We ran r2SCAN meta-GGA on YbNiGe2 (Immm) and found that its Yb 5d partial density of states at the Fermi level per eV per Yb atom is 0.29, its Yb 4f partial density of states at the Fermi level per eV per Yb atom is 1.32, its Ni 3d partial density of states at the Fermi level per eV per Ni atom is 0.31, its Ge 4s partial density of states at the Fermi level per eV per Ge atom is 0.026 and its Ge 4p partial density of states at the Fermi level per eV per Ge atom is 0.22.

When filled skutterudite LaRu4Sb12 is calculated with r2SCAN meta-GGA, the La 5d partial density of states at the Fermi level per eV per La atom is 0.16, the La 4f partial density of states at the Fermi level per eV per La atom is 0.21, the Ru 4d partial density of states at the Fermi level per eV per Ru atom is 0.51, the Sb 5s partial density of states at the Fermi level per eV per Sb atom is 0.011 and the Sb 5p partial density of states at the Fermi level per eV per Sb atom is 0.44.

When C10H4AgN2S8 (Pnnm) is calculated with r²SCAN+rVV10, the Ag 4d partial density of states at the Fermi level per eV per Ag atom is 0.004, the C 2p partial density of states at the Fermi level per eV per C atom is 0.060, the N 2p partial density of states at the Fermi level per eV per N atom is 0.005, the H 1s partial density of states at the Fermi level per eV per H atom is 0.003 and the S 3p partial density of states at the Fermi level per eV per S atom is 0.14.

When Sc3Co4Al (Pmmm) is calculated with r2SCAN meta-GGA, the Sc 3d partial density of states at the Fermi level per eV per Sc atom is 0.18, the Co 3d partial density of states at the Fermi level per eV per Co atom is 0.25 and the Al 3p partial density of states at the Fermi level per eV per Al atom is 0.25.

We ran r2SCAN meta-GGA on LaCu4Au (F-43m) and found that its La 5d partial density of states at the Fermi level per eV per La atom is 0.71, its La 4f partial density of states at the Fermi level per eV per La atom is 0.082, its Cu 3d partial density of states at the Fermi level per eV per Cu atom is 0.12 and its Au 5d partial density of states at the Fermi level per eV per Au atom is 0.039.

When Ba4SrFe5O15 (P4/mmm) is calculated with r²SCAN+U, the Ba 5d partial density of states at the Fermi level per eV per Ba atom is 0.004, the Sr 4d partial density of states at the Fermi level per eV per Sr atom is 0.004, the Fe 3d partial density of states at the Fermi level per eV per Fe atom is 0.098 and the O 2p partial density of states at the Fermi level per eV per O atom is 0.22.

When NbFeSi (Cmcm) is calculated with r2SCAN meta-GGA, the Nb 4d partial density of states at the Fermi level per eV per Nb atom is 0.66, the Fe 3d partial density of states at the Fermi level per eV per Fe atom is 0.60 and the Si 3p partial density of states at the Fermi level per eV per Si atom is 0.085.

We ran r2SCAN meta-GGA on Hf3CrCo8 (R3m) and found that its Hf 5d partial density of states at the Fermi level per eV per Hf atom is 0.52, its Cr 3d partial density of states at the Fermi level per eV per Cr atom is 0.48 and its Co 3d partial density of states at the Fermi level per eV per Co atom is 1.04.

We ran r²SCAN+rVV10 on PtRhTe2 (R3m) and found that its Pt 5d partial density of states at the Fermi level per eV per Pt atom is 0.26, its Rh 4d partial density of states at the Fermi level per eV per Rh atom is 0.58, its Te 5s partial density of states at the Fermi level per eV per Te atom is 0.023 and its Te 5p partial density of states at the Fermi level per eV per Te atom is 0.54.

We ran r2SCAN meta-GGA on SmRhGe (Pnma) and found that its Sm 5d partial density of states at the Fermi level per eV per Sm atom is 0.52, its Rh 4d partial density of states at the Fermi level per eV per Rh atom is 0.47, its Ge 4s partial density of states at the Fermi level per eV per Ge atom is 0.031 and its Ge 4p partial density of states at the Fermi level per eV per Ge atom is 0.38.

When Lu2CTe (P63/mmc) is calculated with r2SCAN meta-GGA, the Lu 5d partial density of states at the Fermi level per eV per Lu atom is 0.15, the Lu 4f partial density of states at the Fermi level per eV per Lu atom is 0.001, the C 2p partial density of states at the Fermi level per eV per C atom is 0.038, the Te 5s partial density of states at the Fermi level per eV per Te atom is 0.001 and the Te 5p partial density of states at the Fermi level per eV per Te atom is 0.12.

When Y2Zn2Ga (Cmmm) is calculated with r2SCAN meta-GGA, the Y 4d partial density of states at the Fermi level per eV per Y atom is 1.24, the Zn 3d partial density of states at the Fermi level per eV per Zn atom is 0.019, the Ga 4s partial density of states at the Fermi level per eV per Ga atom is 0.023 and the Ga 4p partial density of states at the Fermi level per eV per Ga atom is 0.47.